Computed values

formula; space group; method; result
ZnAg2TiS4; No. 82; MACE-MPA-0 (machine-learned potential); "cell volume 362.6 Å³; number of atoms in the cell 16"
IrCoAl2; No. 123; r2SCAN; "unit cell volume 49.72 Å³; number of formula units Z 1"